At the rVV10 level, a nanosheet of ZrSe<sub>2</sub>I<sub>2</sub> (C2/m, no. 12) (4 layers) shows a cleavage energy of 0.29 J/m². At the vdW-DF2 level, a nanosheet of La<sub>2</sub>SeF<sub>2</sub>Cl<sub>2</sub> (R-3m, no. 166) (1 layer) shows a cleavage energy of 0.26 J/m². According to r²SCAN+D3(BJ)-ATM, a nanosheet of NaH<sub>3</sub>O<sub>2</sub> (Pbca, no. 61) (2 layers) has a cleavage energy of 0.37 J/m². At the rVV10 level, a nanosheet of Co<sub>3</sub>IrTe<sub>8</sub> (C2/m, no. 12) (2 layers) shows a cleavage energy of 0.77 J/m². According to PET-MAD-S 1.6+D3(BJ) (machine-learned potential), a sheet of Al2S2Se (C2/m) (2 layers) has a cleavage energy of 0.29 J/m². According to rVV10, a nanosheet of silicon ditelluride (P2<sub>1</sub>/c, no. 14) (1 layer) has a cleavage energy of 0.35 J/m². At the r²SCAN+D3(BJ) level, a sheet of NbW3S8 (Pm) (2 layers) shows a cleavage energy of 0.52 J/m². According to r²SCAN+rVV10, a nanosheet of ordered MgBr<sub>0.5</sub>I<sub>1.5</sub> (Pm, no. 6) (3 layers) has a cleavage energy of 0.19 J/m². According to HSE06+D3, a sheet of HfSnS4 (P21/m) (1 layer) has a cleavage energy of 0.22 J/m². At the HSE06+D3 level, a sheet of HfZr3S8 (R-3m) (2 layers) shows a cleavage energy of 0.24 J/m². According to r²SCAN+D3(BJ), a nanosheet of Nb<sub>2</sub>Te (P4/nmm, no. 129) (2 layers) has a cleavage energy of 0.67 J/m². At the r²SCAN+D3(BJ) level, a nanosheet of YFBr<sub>2</sub> (P6<sub>3</sub>/mmc, no. 194) (2 layers) shows a cleavage energy of 0.21 J/m². According to HSE06+D3, a nanosheet of SbSeCl (C2/m, no. 12) (1 layer) has a cleavage energy of 0.19 J/m². At the HSE06+D3 level, a nanosheet of YHBrI (R3m, no. 160) (1 layer) shows a cleavage energy of 0.17 J/m². At the PET-OMat-S+D3(BJ) (machine-learned potential) level, a nanosheet of Ga<sub>6</sub>Te<sub>3</sub>SeS<sub>2</sub> (Cm, no. 8) (1 layer) shows a cleavage energy of 0.27 J/m². According to PET-OMat-S+D3(BJ) (machine-learned potential), a nanosheet of RhTeBr (P3m1, no. 156) (4 layers) has a cleavage energy of 0.42 J/m². At the r²SCAN+D3(BJ) level, a nanosheet of Ta<sub>2</sub>Hf<sub>3</sub>S<sub>2</sub>Se<sub>8</sub> (Cm, no. 8) (2 layers) shows a cleavage energy of 0.40 J/m². At the rVV10 level, a nanosheet of arsenic (P-3m1, no. 164) (4 layers) shows a cleavage energy of 0.43 J/m². At the rVV10 level, a nanosheet of rhodium(III) bromide (C2/m, no. 12) (3 layers) shows a cleavage energy of 0.33 J/m². According to PET-MAD-S 1.6+D3(BJ) (machine-learned potential), a nanosheet of RhClI<sub>2</sub> (C2/m, no. 12) (1 layer) has a cleavage energy of 0.27 J/m². According to r²SCAN+D3(BJ), a nanosheet of ZrP<sub>2</sub>O<sub>6</sub>F<sub>2</sub> (P-3m1, no. 164) (1 layer) has a cleavage energy of 0.27 J/m². At the DFT (LDA) level, a nanosheet of zirconium diselenide (P6<sub>3</sub>mc, no. 186) (4 layers) shows a cleavage energy of 0.20 J/m². According to HSE06+D3, a nanosheet of SbSe<sub>2</sub> (C2/m, no. 12) (2 layers) has a cleavage energy of 0.26 J/m². According to rVV10, a nanosheet of MoSSe (R3m, no. 160) (1 layer) has a cleavage energy of 0.46 J/m².